{"formula": "tetragonal SrNiSn3", "sg": "I4mm", "xc": "DFT (r2SCAN)", "unit cell volume (10 atoms) [Å³]": 245.3}
{"formula": "antiperovskite La3InN", "sg": "Pm-3m", "xc": "DFT (r2SCAN)", "unit cell volume (Z = 1) [Å³]": 135.5}